compound & symmetry & theory & cell volume V (hexagonal axes, Z = 3) [Å³] \\
\hline
MgSc₂Te₄ & No. 166 & r2SCAN+rVV10+SOC & 607.9 \\